Q: What does GGA-PBEsol give for trigonal Cd$_2$S$_3$TeZn$_2$ [P3m1]?
A: The volume of the conventional unit cell is 191.3 Å³, the number of formula units Z is 1 and the volume per atom is 23.91 Å³.